Simulation summary

1. Ga16Al16SbAs31 in Fmm2: r2SCANh computed E$_{g}$ 1.88 eV
2. FeAsSe in P21/c: HISS computed E$_{g}$ 1.18 eV [measured: band gap = 0.6 eV (arsenopyrite type, ceramic, thermal gap, from data at 600-900 K, resistivity versus temperature)]
3. Au$_{3}$AgLaLi$_{3}$ in Cm, #8: GGA-PBEsol computed E$_{g}$ 0.00 eV
4. MgAg$_{2}$SiO$_{4}$ in I$\bar{4}$, #82, at 8 GPa: DD-RSH-CAM computed E$_{g}$ 3.82 eV
5. Mg$_{3}$TeO$_{6}$ (magnesium orthotellurate) in R$\bar{3}$, #148: HSE computed E$_{g}$ 5.10 eV
6. CsH2ClF8 in P-1: HSE computed E$_{g}$ 3.98 eV
7. Au$_{2}$SnF$_{8}$ in P$\bar{1}$, #2: r2SCAN+rVV10 computed E$_{g}$ 1.81 eV
8. GeP$_{4}$S$_{7}$ in P$\bar{3}$m1, #164: r2SCANh computed E$_{g}$ 0.59 eV
9. SrB$_{2}$C$_{2}$ in I4/mcm, #140: HSE computed E$_{g}$ 0.87 eV
10. FeCu$_{2}$F$_{9}$ in P$\bar{3}$m1, #164: HSE computed E$_{g}$ 3.08 eV
11. Al$_{2}$Sr$_{3}$As$_{4}$ in C2/c, #15: HSE computed E$_{g}$ 1.78 eV
12. SnGeS$_{2}$Se$_{2}$ in P1, #1: HSE06+D3 computed E$_{g}$ 1.15 eV
13. Sc$_{2}$Sr$_{2}$O$_{5}$ in Pbam, #55, at 6 GPa: ωB97X computed E$_{g}$ 9.49 eV
14. Pd2S2SeTe in P21, No. 4, superlattice, 2/2 stacking: r2SCAN0 computed E$_{g}$ 2.42 eV
15. BaSrPd4Ge2 in P-6m2: r²SCAN computed E$_{g}$ 0.00 eV
16. SrBaSiS$_{4}$ in P2$_{1}$/c, #14: HSE computed E$_{g}$ 4.08 eV
17. AuPdGe$_{2}$ in P$\bar{3}$m1, #164: r²SCAN computed E$_{g}$ 0.00 eV
18. Ni$_{6}$CuNb in Cmmm, #65: BEEF-vdW computed E$_{g}$ 0.00 eV
19. SnGaAuS$_{4}$ in I$\bar{4}$, #82: GGA-PBEsol computed E$_{g}$ 0.78 eV
20. Pu$_{2}$FrCl$_{7}$ in Cmmm, #65: r2SCAN+rVV10 computed E$_{g}$ 0.99 eV
21. CrCs$_{2}$F$_{5}$ in P4/mmm, #123, keeping the Cs$_{2}$MoF$_{5}$ lattice: GW (G0W0@r2SCAN) computed E$_{g}$ 6.11 eV
22. K3ScTa2O8 in P-3m1: HSE computed E$_{g}$ 5.84 eV
23. Ag$_{2}$Y$_{3}$Lu in P4/mmm, #123: WC computed E$_{g}$ 0.00 eV
24. ScBiSe$_{3}$ in Pnma, #62: an optimally tuned hybrid with spin-orbit coupling computed E$_{g}$ 1.48 eV